Simulation summary

Within r2SCAN+SOC, orthorhombic CoNiPt [Imm2, #44] is found to have a m_orb(Co) for M ∥ b of 0.090 Bohr magnetons.
Within r2SCAN, hexagonal Gd₂CI [P6₃/mmc, #194] is found to have an average imaginary part of the interband relative permittivity (800–2500 nm) of 11.
Within r2SCAN with HSE06 band edges, Si on B's site in dolomite-type BaTi(BO3)2 [R-3] (remark: further charges may be stable; The perfect crystal gains by a distortion that a defect or a carrier set off in another calculation, so it is probably unstable at 0 K, and these numbers are for the undistorted form) is found to have an unpaired-electron count n_unp at a net charge of +1 of 0.00 and an unpaired-electron count n_unp at a net charge of 0 of 1.
Ca on Hf's site next to Ti on Hf's site in monoclinic HfO2 [P21/c] was studied in HSE06 (remark: shallow levels aren't counted), where its lowest stable charge state q_min equals -3 e.
Within HSE06, rhombohedral In₃Al₂As₅ [R3m, #160] (at 4 GPa) is found to have a min. optical phonon freq. at Γ (imag. as negative) of 34.08 cm⁻¹.
tetragonal BaPd₂P₂ [P4/mmm, #123] was studied in r2SCAN, where its reflectance at 450 nm equals 31 %, its reflectance at 550 nm equals 31 %, its reflectance at 633 nm equals 32 % and its reflectance at 650 nm equals 32 %.
Within r2SCAN, cubic Ti₃VN₄ [Pm3̄m, #221] is found to have an incompressibility of 289 GPa.
Within HSE06, Na2U2O7 [C2/m] is found to have a calculated smallest direct gap of 3.70 eV, a calculated fundamental gap including spin–orbit effects of 3.10 eV and a calculated direct band gap with SOC of 3.23 eV.
tetragonal ZrMnGe (0 0 1) [I4/mmm, #139] (13.5 Å film) was studied in HSE06, where its magnetic moment per atom equals 1.16 μB per atom.
A F self-interstitial (Fᵢ) in rhombohedral indium fluoride [R3̄c, #167] (in the growth that favours it most) was studied in r2SCAN with HSE06 band edges, where its formation energy with the Fermi level at midgap equals 1.36 eV.
B2 TiCo was studied in OFR2, where its magnetic moment per atom equals 0.45 μB per atom.
Within r2SCAN, Li4SrIn8 [I4/mmm] is found to have a reflection dip wavelength λ_dip of 510 nm and a reflectance at the dip of 69 %.
Within r2SCAN, Ag2CoNiAl4 [P4mm] (on the lattice of Ru2CoNiAl4) is found to have a polycrystalline shear wave velocity of 3.488 km s⁻¹ and a Debye temperature from elastic constants of 501.6 K.
P4/mmm FePd(100) on Fm-3m Mg2Ge(110), fit 2 was studied in r2SCAN+rVV10 (remark: this method failed a lab check: work of separation), where its interfacial work of separation equals 2.92 J m⁻².
Within r2SCAN, Ta4Rh5 [I4/mmm] is found to have a volume of 15.5 Å³/atom.
Within r2SCAN+rVV10 shifted to the HSE06 gap, triclinic Lu₆IrBr₁₀ [P1̄, #2] is found to have a calculated energy difference ΔE (absorption onset minus band gap) of 0.05 eV, a direct absorption edge (α = 10 μm⁻¹) of 0.66 eV, an optical absorption coefficient for vertical transitions at a wavelength of 589 nm of 7.4 per μm and a photovoltaic efficiency limit of a 0.5 μm film from direct optical transitions of 7.6 %.
tetragonal Sc₄CoZn₃ [P4/mmm, #123] was studied in r2SCAN, where its incompressibility equals 86 GPa.
Within r2SCAN, Pd5S2 [C2/c] is found to have a shear modulus μ of 26 GPa and an E of 73 GPa.
monoclinic CsCrGeTe₃ [P2₁/m, #11] was studied in r2SCAN+rVV10, where its saturation magnetisation μ_0M_s equals 0.17 T.
tetragonal Ta₄NiAs [I422, #97] (partner: Cu(111)) was studied in r2SCAN, where its adhesion work on the Cu(111) surface (r2SCAN meta-GGA) equals 3.53 J m⁻² and its wetting ratio W_ad/2γ with Cu(111) (r²SCAN) equals 1.12.
Sr on Rb's site in Rb2PtCl6 [Fm-3m] was studied in r2SCAN+rVV10 with HSE06 band edges (remark: further charges may be stable), where its E(+/0) - E_VBM equals 2.10 eV and its E_CBM - E(+/0) equals 1.05 eV.
Within PBEsol+DMFT, trigonal Cr₃NbZr₂N₆ [P3m1, #156] (on the lattice of Cr3NbTi2N6) is found to have a largest persistent d-electron local moment in the paramagnet of 2.094 Bohr magnetons and a largest instantaneous d-electron local moment of 2.559 Bohr magnetons.
orthorhombic CaLaCu₂ [Amm2, #38] was studied in r2SCAN, where its incompressibility equals 44 GPa.
Within r2SCAN, orthorhombic ZrNi₂Pt [Cmcm, #63] is found to have a Ni NQCC (absolute value) of 11.5 MHz and a highest-frequency Ni NQR line of 6.21 MHz.